Calculated properties

As2 Cu1 Np1 (space group P4/nmm, no. 129) / r2SCAN / mean Bader charge (Np): 1.53 e / mean Bader charge (Cu): 0.12 e / mean Bader charge (As): -0.82 e